| formula | space group | system | theory | result |
|---|---|---|---|---|
| orthorhombic AgPS | Pnma | holes | HSE06+SOC | S (600 K, doping 1e+18 cm⁻³) 518 μV/K; S (600 K, doping 1e+19 cm⁻³) 322 μV/K; S (600 K, doping 1e+20 cm⁻³) 147 μV/K; S (600 K, doping 1e+21 cm⁻³) 51 μV/K |
| triclinic C$_4$H$_5$ON$_2$I | P$\bar{1}$ | - | r2SCAN+rVV10 | magnitude of e²qQ/h at the I site 1927 MHz; I NQR frequency ν$_{NQR}$ (highest line) 578 MHz |